Simulation summary

Formula	Symmetry	Method	Result
Au2Th	P6/mmm	PBEsol	cell volume V (3 atoms) 65.72 Å³
Mg6Y5Ba2	I4/mmm	r2SCAN	unit cell volume (26 atoms) 826.0 Å³
PrRu2B2	Fddd	r2SCAN	volume of the unit cell (Z = 8) 597.6 Å³; volume per atom 14.94 Å³
InEr3Na4O8	R-3m	r2SCAN	volume of the unit cell (hexagonal axes, 48 atoms) 630.2 Å³
HgCd4SSe4	R3m	MACE-MPA-0 (machine-learned potential)	unit cell volume (hexagonal axes) 888.4 Å³; number of formula units Z 3
cadmium aluminate (CdAl2O4)	P21/m	PBEsol	conventional cell volume 143.5 Å³; number of formula units Z 2; volume per atom 10.25 Å³
HfWS4	P-3m1	PBE+D3(BJ)	unit cell volume (Z = 2) 231.6 Å³
GaMnFe2	P4/mmm	r2SCAN	unit cell volume (4 atoms) 50.44 Å³; volume per atom 12.61 Å³
VPu2O6	P4/nmm	r2SCAN	cell volume V (Z = 2) 234.4 Å³
In2Ga5P7	R3m	PET-OMAD-S (machine-learned potential)	unit cell volume (hexagonal axes) 906.9 Å³; number of atoms in the cell 42
Sb2O2Se	Pnnm	HSE06	unit-cell volume 179.3 Å³; number of atoms in the cell 10
BiRhZr	F-43m	BLYP	unit cell volume 284.1 Å³; number of formula units Z 4; volume per atom 23.68 Å³
SnCdAg2Te4	I-42m	HSEsol	unit-cell volume (Z = 2) 523.0 Å³
CdSrGe	Pnma	r2SCAN	conventional cell volume (Z = 4) 307.4 Å³
ZnPd7Sb2As2	I4/mmm	PBEsol	volume of the conventional unit cell 441.2 Å³; number of atoms in the cell 24; volume per atom 18.38 Å³
Mg4NSbCl2	I-4m2	PBEsol	volume of the unit cell (Z = 2) 310.5 Å³